According to r2SCAN+rVV10, PbThCl6 in R-3 has an energy above hull of 73 meV/atom, a cohesive energy of 4.26 eV/atom, a density of 4.38 g/cm³ and a formation energy with spin-orbit coupling of -2.053 eV/atom.

According to DFT (r2SCAN), MgAu2S4O16 in Fdd2, orthorhombic has an energy above hull of 0.0 meV/atom, a cohesive energy of 4.14 eV/atom, a density of 4.23 g/cm³ and a formation energy with spin-orbit coupling of -1.287 eV/atom.

According to DFT (r2SCAN), YZnNpO6 in P-31c has an energy above hull of 68 meV/atom, a cohesive energy of 5.73 eV/atom, a density of 6.75 g/cm³ and a formation energy with spin-orbit coupling of -2.780 eV/atom.

At the r2SCAN+rVV10 level, SnPb4S5 in I4/mmm, tetragonal shows an energy above hull of 22 meV/atom, a cohesive energy of 3.75 eV/atom, a density of 7.12 g/cm³ and a formation energy with spin-orbit coupling of -0.523 eV/atom.

As measured, SnIn4S4 (cubic) has a density of 4.981 g/cm³ (calculated from X-ray cell). At the r2SCAN+rVV10 level, SnIn4S4 in Pa-3, cubic shows an energy above hull of 0.0 meV/atom, a cohesive energy of 3.58 eV/atom, a density of 4.90 g/cm³ and a formation energy with spin-orbit coupling of -0.651 eV/atom.

At the r2SCAN+U level, Li3NiCO7P in P21/m, monoclinic shows an energy above hull of 51 meV/atom and a density of 3.03 g/cm³.

At the r2SCAN+U+rVV10 level, MoRbBr3Cl3 in Cm, monoclinic shows an energy above hull of 127 meV/atom and a density of 3.46 g/cm³.

According to r2SCAN+U, Fe2Sr3Ge3O12 in Ia-3d, cubic has an energy above hull of 0.0 meV/atom and a density of 5.16 g/cm³.